Computed values

formula & space group & system & functional & remark & result \\
\hline
MoSnTi(110) & #139 & 6.7 Å film & r²SCAN & - & E$_{vac}$ − E$_F$ 4.46 eV \\
AuNb & #123 & - & PBEsol+DMFT & - & largest long-lived d-shell local moment in the paramagnetic state 0.158 μ_B; max. instantaneous d moment 1.762 μ_B; mass enhancement factor 1.133 \\
Ba$_6$Cu$_6$La$_3$O$_{25}$Ta$_3$ & #25 & - & r²SCAN & - & shear modulus of elasticity 77 GPa; modulus of elasticity 194 GPa \\
Zn2MgWO6 & P21/c & - & HSE06+BSE & - & binding energy E$_b$ of the lowest-energy direct exciton 1.076 eV; energy of the first bright exciton 3.559 eV; E$_{onset}$ (α = 10 μm⁻¹) 3.564 eV; reflectivity R(λ = 589 nm) 16.54 %; optical constant n at 589 nm 2.371 \\
N$_3$NbSr$_2$ & #15 & nitrogen-site vacancy, site 8f at 0.17 0.34 0.37 & r²SCAN with HSE06 band edges & further charges may be stable & ZPL energy for electron capture by the +2 charge state 2.18 eV; Franck–Condon shift for electron capture at charge +2 0.45 eV; mean phonon energy of the q → q − 1 electron-capture transition with q = +2 47 meV; lower bound on the Huang–Rhys factor S for electron capture in charge state +2 9.5; configuration-coordinate crossing-point barrier for electron capture by the +2 charge state 1.65 eV; PL peak position for radiative electron capture by the +2 charge state 1.73 eV \\
BrCs$_4$O$_{12}$ & #204 & - & r²SCAN & - & formation energy relative to the convex hull 45 meV/atom; atomization energy per atom 2.96 eV atom⁻¹; volumetric mass density 3.44 g/cm^3 \\
ScAgZnAl & F-43m & +3% biaxial strain in the (001) plane & r²SCAN+rVV10 & doubtful: the average over energy may be far from the value at the Fermi level itself, and can even change the other way & DOS within ~0.2 eV of E$_F$ 0.305 states/eV per atom \\
ErNi₉In₂ & P4/mbm & - & r²SCAN & - & Er 5d contribution to N(E$_F$) in states per eV per Er atom 0.29; Ni 3d contribution to N(E$_F$) in states per eV per Ni atom 0.83; In 5s contribution to N(E$_F$) in states per eV per In atom 0.060; In 5p contribution to N(E$_F$) in states per eV per In atom 0.24 \\